r2SCAN+rVV10 predicts that tetragonal As1 Cd1 K1 (P4/nmm, no. 129) has a unit cell volume (Z = 2) of 161.7 Å³ and a volume per atom of 26.95 Å³.
PET-MAD-S 1.6 (machine-learned potential) predicts that trigonal C2 Mo1 Ta3 (P3m1, no. 156) has a conventional cell volume (6 atoms) of 80.73 Å³ and a volume per atom of 13.46 Å³.